First-principles data

hollandite TiO2 (space group I4/m) | r2SCAN+U | volume of the conventional unit cell 309.4 Å³ | number of atoms in the cell 24
Ti2Ag (space group I4/mmm) | GGA-PBEsol | unit-cell volume 99.48 Å³ | number of formula units Z 2
vacancy-ordered double perovskite Cs2SnBr6 | PBEsol+D3(BJ)-ATM+SOC | volume of the conventional unit cell (36 atoms) 1167 Å³ | volume per atom 32.43 Å³
Sb4SiSe4S4 (space group Imm2) | PBEsol+D3 | volume of the unit cell (Z = 2) 674.9 Å³
FeO(OH) (space group R3m) | r2SCAN+rVV10 | unit cell volume (hexagonal axes) 110.9 Å³ | number of formula units Z 3 | volume per atom 9.240 Å³
Nb4Co3Ni (space group Amm2) | r²SCAN | cell volume V (Z = 2) 225.0 Å³ | volume per atom 14.06 Å³
SmNiO2(OH) (space group Pmc21) | r2SCAN+U | unit cell volume 241.2 Å³ | number of atoms in the cell 24
NaMnAlAs2 (space group P-4m2) | r²SCAN | cell volume (5 atoms) 121.8 Å³
Cu3Mg2V2O10 (space group P-3m1) | r²SCAN | unit-cell volume 296.3 Å³ | number of atoms in the cell 17
Sn3Cl2Br4 (space group P-3m1) | rev-vdW-DF2 | volume of the unit cell 294.0 Å³ | number of formula units Z 1
MgCdSn2As4 (space group I-4) | r²SCAN | unit cell volume (16 atoms) 447.7 Å³ | volume per atom 27.98 Å³
CsK3NiO4 (space group Cm) | GGA-PBEsol | volume of the unit cell (18 atoms) 340.6 Å³
Rb2Na2TiTe4 (space group C222) | PET-MAD-S 1.6+D3(BJ) (machine-learned potential) | unit cell volume (Z = 2) 695.6 Å³ | volume per atom 38.65 Å³
Ti2AuGa (space group Pmmn) | r²SCAN | unit-cell volume (Z = 2) 130.9 Å³
tetragonal WO3 (space group P4/ncc) | MACE-MPA-0 (machine-learned potential) | conventional cell volume (16 atoms) 229.9 Å³
K4BeP2 (space group R-3m) | PET-MAD-S 1.6 (machine-learned potential) | volume of the conventional unit cell (hexagonal axes, 21 atoms) 669.3 Å³
HfMoSi (space group P-62m) | r²SCAN | conventional cell volume (9 atoms) 147.8 Å³
post-perovskite MgGeO3 (space group Cmcm) | PBE0 | unit cell volume 181.2 Å³ | number of formula units Z 4
SrCaNI (space group P-3m1) | r2SCAN+SOC | volume of the conventional unit cell (8 atoms) 198.7 Å³
SrCaTi2O6 (space group Imm2) | SevenNet-l3i5 (machine-learned potential) | unit cell volume 238.5 Å³ | number of formula units Z 2
VO(OH) (space group Pc) | r2SCAN+U | volume of the conventional unit cell 66.48 Å³ | number of formula units Z 2 | volume per atom 8.310 Å³
ScCuSn (space group P6_3mc) | GGA-PBEsol | unit cell volume (Z = 2) 111.2 Å³
FePd (space group C2/m) | r²SCAN | conventional cell volume 329.8 Å³ | number of atoms in the cell 24
CaBi2O4 (space group P1) | r²SCAN | unit cell volume (28 atoms) 482.2 Å³
K3VO4 (space group I-42m) | r²SCAN | conventional cell volume 321.6 Å³ | number of formula units Z 2
Co2Ni2SiGe3 (space group Pm) | GGA-PBEsol | unit-cell volume 101.0 Å³ | number of formula units Z 1
NbCo4Ti5 (space group P4/mmm) | GGA-PBEsol | unit-cell volume (Z = 1) 134.4 Å³
PtHgIn (space group F-43m) | r²SCAN | unit cell volume (Z = 4) 264.0 Å³
Ba2LaCu3O6 (space group P4/mmm) | r2SCAN+U | volume of the conventional unit cell (Z = 1) 183.4 Å³ | volume per atom 15.28 Å³
Cr3B4 (space group Immm) | PET-OMATPES (a learned potential that was trained on r2SCAN), at its own relaxed structure and not DFT's | volume of the unit cell (Z = 2) 110.2 Å³
EuCuBeSi2 (space group I-4m2) | GGA-PBE | volume of the conventional unit cell (10 atoms) 159.2 Å³
ScIn2Te4 (space group C2/m) | rev-vdW-DF2 | volume of the conventional unit cell (Z = 2) 478.5 Å³